[r²SCAN+rVV10] Mg3Si2O5(OH)4 (P31m), at 300 K: lattice part of the thermal conductivity along c = 3.6 W/m-K; vs experiment: thermal conductivity 2.33 W/(m K) (lizardite, 298 K)
[DFT (r2SCAN)] CaPdPt2O6 (Cmmm), calculated at 300 K: κph = 45 W/m-K, lattice thermal conductivity without isotope scattering = 46 W/m-K, lattice thermal conductivity at a grain size of 100 nm = 18 W/m-K, phonon thermal diffusivity = 17 mm²/s, CV per unit volume = 2.58 MJ/(m³ K), mode-heat-capacity-weighted average anharmonic linewidth as a percentage of frequency = 0.54
[DFT (r2SCAN)] CuZnF6 (R-3), calculated at 300 K (remark: metallic, and in good metals electrons carry most of the heat; the lattice part leaves out scattering by electrons, so may be too high): κph = 5.8 W/m-K, lattice thermal conductivity without isotope scattering = 5.8 W/m-K, lattice thermal conductivity at a grain size of 100 nm = 4.5 W/m-K, phonon thermal diffusivity = 1.9 mm²/s, CV per unit volume = 3.02 MJ/(m³ K), mode-heat-capacity-weighted average anharmonic linewidth as a percentage of frequency = 3.3
[r²SCAN+rVV10] SrGeSe2 (Pmc21), at 300 K: κph = 2.3 W/m-K, lattice thermal conductivity without isotope scattering = 2.3 W/m-K, lattice thermal conductivity at a grain size of 100 nm = 1.9 W/m-K, phonon thermal diffusivity = 1.5 mm²/s, CV per unit volume = 1.55 MJ/(m³ K), mode-heat-capacity-weighted average anharmonic linewidth as a percentage of frequency = 2.0
[DFT (r2SCAN)] β-calcium pentafluoroaluminate, calculated at 300 K: κph = 2.7 W/m-K, lattice thermal conductivity without isotope scattering = 2.7 W/m-K, lattice thermal conductivity at a grain size of 100 nm = 2.3 W/m-K, phonon thermal diffusivity = 1.0 mm²/s, CV per unit volume = 2.57 MJ/(m³ K), mode-heat-capacity-weighted average anharmonic linewidth as a percentage of frequency = 3.8
[DFT (r2SCAN)] BeCdSn2P4 (I-4), calculated at 600 K: κph = 7.9 W/m-K, lattice thermal conductivity without isotope scattering = 8.2 W/m-K, lattice thermal conductivity at a grain size of 100 nm = 3.5 W/m-K, phonon thermal diffusivity = 4.5 mm²/s, CV per unit volume = 1.77 MJ/(m³ K), mode-heat-capacity-weighted average anharmonic linewidth as a percentage of frequency = 1.6
[DFT (r2SCAN)] MnCr2Se3S (Cm), calculated at 600 K: κph = 2.1 W/m-K, lattice thermal conductivity without isotope scattering = 2.1 W/m-K, lattice thermal conductivity at a grain size of 100 nm = 1.7 W/m-K, phonon thermal diffusivity = 1.0 mm²/s, CV per unit volume = 2.05 MJ/(m³ K), mode-heat-capacity-weighted average anharmonic linewidth as a percentage of frequency = 3.0
[r²SCAN+rVV10] Sr3AlP3 (Pnma), calculated at 600 K: κph = 1.4 W/m-K, lattice thermal conductivity without isotope scattering = 1.4 W/m-K, lattice thermal conductivity at a grain size of 100 nm = 1.1 W/m-K, phonon thermal diffusivity = 0.89 mm²/s, CV per unit volume = 1.56 MJ/(m³ K), mode-heat-capacity-weighted average anharmonic linewidth as a percentage of frequency = 3.6
[DFT (r2SCAN)] Y3SbO7 (P-1), calculated at 300 K: a-axis lattice thermal conductivity = 4.7 W/m-K, κL along b = 3.9 W/m-K, lattice part of the thermal conductivity along c = 4.9 W/m-K
[r²SCAN+U] CoGeF6 (R-3), calculated at 600 K: a-axis lattice thermal conductivity = 2.8 W/m-K, κL along b = 2.8 W/m-K, lattice part of the thermal conductivity along c = 3.7 W/m-K
[DFT (r2SCAN)] AgPN2 (I-42d), calculated at 600 K: κph = 7.1 W/m-K, lattice thermal conductivity without isotope scattering = 7.2 W/m-K, lattice thermal conductivity at a grain size of 100 nm = 5.0 W/m-K, phonon thermal diffusivity = 2.2 mm²/s, CV per unit volume = 3.27 MJ/(m³ K), mode-heat-capacity-weighted average anharmonic linewidth as a percentage of frequency = 3.3
[DFT (r2SCAN)] otavite (CdCO3) (R-3c), at 600 K: a-axis lattice thermal conductivity = 2.3 W/m-K, κL along b = 2.3 W/m-K, lattice part of the thermal conductivity along c = 2.0 W/m-K
[DFT (r2SCAN)] CaBiO(PO4) (P-1), calculated at 600 K: κph = 1.6 W/m-K, lattice thermal conductivity without isotope scattering = 1.6 W/m-K, lattice thermal conductivity at a grain size of 100 nm = 1.4 W/m-K, phonon thermal diffusivity = 0.60 mm²/s, CV per unit volume = 2.65 MJ/(m³ K), mode-heat-capacity-weighted average anharmonic linewidth as a percentage of frequency = 6.6
[r²SCAN+rVV10] AgInSbSe4 (Imma), calculated at 300 K (remark: metallic, and in good metals electrons carry most of the heat; the lattice part leaves out scattering by electrons, so may be too high): a-axis lattice thermal conductivity = 0.87 W/m-K, κL along b = 1.0 W/m-K, lattice part of the thermal conductivity along c = 0.94 W/m-K
[DFT (r2SCAN)] Ca3IrO6 (P21/c), calculated at 600 K: κph = 1.8 W/m-K, lattice thermal conductivity without isotope scattering = 1.8 W/m-K, lattice thermal conductivity at a grain size of 100 nm = 1.6 W/m-K, phonon thermal diffusivity = 0.58 mm²/s, CV per unit volume = 3.04 MJ/(m³ K), mode-heat-capacity-weighted average anharmonic linewidth as a percentage of frequency = 7.8
[r²SCAN+rVV10] BaSrZnS3 (Pnma), calculated at 600 K: a-axis lattice thermal conductivity = 1.3 W/m-K, κL along b = 1.6 W/m-K, lattice part of the thermal conductivity along c = 1.1 W/m-K
[DFT (r2SCAN)] Ti6Ge5 (Ibam), calculated at 600 K (remark: metallic, and in good metals electrons carry most of the heat; by r2SCAN, their part is 4.2 W/(m K) at 300 K; the lattice part leaves out scattering by electrons, so may be too high): κph = 3.0 W/m-K, lattice thermal conductivity without isotope scattering = 3.1 W/m-K, lattice thermal conductivity at a grain size of 100 nm = 2.5 W/m-K, phonon thermal diffusivity = 1.2 mm²/s, CV per unit volume = 2.55 MJ/(m³ K), mode-heat-capacity-weighted average anharmonic linewidth as a percentage of frequency = 1.5
[r²SCAN+rVV10] Ca2Sb (I4/mmm), at 300 K: κph = 3.9 W/m-K, lattice thermal conductivity without isotope scattering = 3.9 W/m-K, lattice thermal conductivity at a grain size of 100 nm = 2.8 W/m-K, phonon thermal diffusivity = 3.0 mm²/s, CV per unit volume = 1.28 MJ/(m³ K), mode-heat-capacity-weighted average anharmonic linewidth as a percentage of frequency = 1.5
[DFT (r2SCAN)] YZrO3 (C2), calculated at 300 K: a-axis lattice thermal conductivity = 2.9 W/m-K, κL along b = 2.6 W/m-K, lattice part of the thermal conductivity along c = 2.7 W/m-K
[DFT (r2SCAN)] Cu2BeSnS4 (I-42m), calculated at 600 K: a-axis lattice thermal conductivity = 3.2 W/m-K, κL along b = 3.2 W/m-K, lattice part of the thermal conductivity along c = 3.1 W/m-K
[DFT (r2SCAN)] Cu2CdSnSe2S2 (C2), calculated at 300 K: a-axis lattice thermal conductivity = 4.2 W/m-K, κL along b = 4.3 W/m-K, lattice part of the thermal conductivity along c = 4.6 W/m-K
[r²SCAN+U] ScAlCr2O6 (R3), at 300 K: a-axis lattice thermal conductivity = 21 W/m-K, κL along b = 21 W/m-K, lattice part of the thermal conductivity along c = 21 W/m-K
[r²SCAN+rVV10] WMo3Te2Se6 (P-6m2), calculated at 300 K: a-axis lattice thermal conductivity = 41 W/m-K, κL along b = 41 W/m-K, lattice part of the thermal conductivity along c = 0.97 W/m-K
[r²SCAN+rVV10] BaN (C2/m), calculated at 300 K: κph = 2.4 W/m-K, lattice thermal conductivity without isotope scattering = 2.4 W/m-K, lattice thermal conductivity at a grain size of 100 nm = 1.8 W/m-K, phonon thermal diffusivity = 1.5 mm²/s, CV per unit volume = 1.55 MJ/(m³ K)